Simulation summary

F2 Ge2 Ho3 Li1 O8 [C2/c], sulfur incorporated on the fluorine sublattice (S_F) / r²SCAN with HSE06 band edges (remark: further charges may be stable) / unpaired electron number in the q = +3 state 0.00 / unpaired electron number in the q = +1 state 0.00 / unpaired electron number in the q = 0 state 1 / unpaired electron number in the q = -1 state 0.00
Ca1 F1 N1 Sr1 [R3m], lanthanum incorporated on the strontium sublattice (La_Sr) / r²SCAN with HSE06 band edges (remark: further charges may be stable) / unpaired electron number in the q = +1 state 0.00 / unpaired electron number in the q = 0 state 1
γ-Sr2GeSe4, selenium-on-germanium antisite defect (Se_Ge) / r²SCAN+rVV10 with HSE06 band edges / unpaired electron number in the q = +2 state 0.00 / unpaired electron number in the q = +1 state 1 / unpaired electron number in the q = 0 state 0.00 / unpaired electron number in the q = -1 state 1 / unpaired electron number in the q = -2 state 0.00
Zr2N2Se [P63/mmc], interstitial Zr / r²SCAN with HSE06 band edges (remark: further charges may be stable) / unpaired electron number in the q = +4 state 0.00 / unpaired electron number in the q = +3 state 1
Y2Hf2O5Se2 [I4/mmm], N on Se's site / r²SCAN with HSE06 band edges (remark: further charges may be stable) / unpaired electron number in the q = 0 state 1 / unpaired electron number in the q = -1 state 0.00
B1 Co1 O3 [R-3c], nitrogen incorporated on the oxygen sublattice (N_O) / r²SCAN with HSE06 band edges / unpaired electron number in the q = +1 state 0.00 / unpaired electron number in the q = 0 state 1 / unpaired electron number in the q = -1 state 0.00
Ge1 O6 Sb1 Sc1 [P42nm], fluorine incorporated on the oxygen sublattice (F_O), Wyckoff position 4c at (0.21, 0.21, 0.83) / r²SCAN with HSE06 band edges / unpaired electron number in the q = +1 state 0.00 / unpaired electron number in the q = 0 state 1 / unpaired electron number in the q = -1 state 0.00
F13 Hf2 Na5 [C2/m], sodium-on-hafnium antisite defect (Na_Hf) / r²SCAN with HSE06 band edges / unpaired electron number in the q = 0 state 3 / unpaired electron number in the q = -1 state 2 / unpaired electron number in the q = -2 state 1 / unpaired electron number in the q = -3 state 0.00
Ag1 Mo1 O6 P1 [P21/c], strontium incorporated on the silver sublattice (Sr_Ag), Wyckoff position 4e at (0.08, 0.21, 0.13) / r²SCAN with HSE06 band edges (remark: further charges may be stable) / unpaired electron number in the q = +1 state 0.00 / unpaired electron number in the q = 0 state 1
La1 Mg2 N4 Nb1 [Pmn21], cobalt incorporated on the magnesium sublattice (Co_Mg) / r²SCAN with HSE06 band edges / unpaired electron number in the q = +2 state 5 / unpaired electron number in the q = +1 state 4 / unpaired electron number in the q = 0 state 3 / unpaired electron number in the q = -1 state 2
Cd3 Mg1 Te4 [P-43m], lithium incorporated on the magnesium sublattice (Li_Mg) / r²SCAN+rVV10 with HSE06 band edges (remark: further charges may be stable) / unpaired electron number in the q = 0 state 1 / unpaired electron number in the q = -1 state 0.00